{"formula": "In4 Li1 Zr3", "sg": "P4/mmm", "xc": "r²SCAN", "bare intraband plasma frequency ħω_p [eV]": 4.49, "lowest unscreened intraband plasma energy over electric-field directions [eV]": 3.06, "lowest plasmon energy [eV]": 13.99, "solar absorptance of an opaque sample [%]": 46, "VLT (10 nm film) [%]": 24, "width of the hyperbolic frequency range [eV]": 0.00}
{"formula": "C2 Cr1 Ga2 Nb3", "sg": "P3m1", "xc": "r²SCAN", "bandwidth of the spin-wave dispersion [meV]": 294}
{"formula": "Ce3Ru4Al12", "sg": "P63/mmc", "xc": "r²SCAN", "11 component of the elastic stiffness tensor in Voigt notation [GPa]": 244, "12 component of the elastic stiffness tensor in Voigt notation [GPa]": 88.5, "13 component of the elastic stiffness tensor in Voigt notation [GPa]": 48.6, "33 component of the elastic stiffness tensor in Voigt notation [GPa]": 236, "44 component of the elastic stiffness tensor in Voigt notation [GPa]": 77.3}
{"formula": "BaPdAl2", "sg": "Cmcm", "xc": "r²SCAN", "minimum palladium–aluminum bond distance d_min [Å]": 2.56, "minimum barium–palladium bond distance d_min [Å]": 3.23}
{"formula": "Au3 Bi1 O6", "sg": "Cmmm", "xc": "GGA-PBEsol", "mean density of states in a window of roughly ±0.2 eV centred on E_F [states/eV per atom]": 0.518}
{"formula": "C₁₀H₁₄N₄O₂", "sg": "Cc", "xc": "r²SCAN+rVV10", "mean Bader basin volume V_Bader of C [Å³]": 9.3, "mean Bader basin volume V_Bader of H [Å³]": 5.6, "mean Bader basin volume V_Bader of O [Å³]": 16.6, "mean Bader basin volume V_Bader of N [Å³]": 11.0}
{"formula": "Ba1 F6 Mn1", "sg": "R3̄m", "xc": "r²SCAN+U and HSE06", "remark": "has imaginary modes", "high-frequency dielectric constant": 2.56, "index of refraction": 1.60, "optical birefringence": 0.049, "electronic zero-frequency reflectivity R(0)": 0.053, "α_e [Å³ per formula unit]": 9.00, "highest polar LO phonon frequency [1/cm]": 697}
{"formula": "Al6As5Sb", "sg": "P-4m2", "xc": "r²SCAN", "remark": "doubtful", "average electron effective mass [m_e]": 0.30}